Simulation summary

When Rb3NaV2O7 in C2/m is calculated with HSE06, the calculated electronic band gap is 5.1 eV.
We ran HSE06+SOC on conduction electrons in Sc2Ni2O7 in Fd-3m, cubic and found that its peak thermoelectric power factor per relaxation time at 300 K is 7.7 ×10¹⁰ W/(m K² s), its peak thermoelectric power factor per relaxation time at 600 K is 20 ×10¹⁰ W/(m K² s) and its peak thermoelectric power factor per relaxation time at 900 K is 32 ×10¹⁰ W/(m K² s).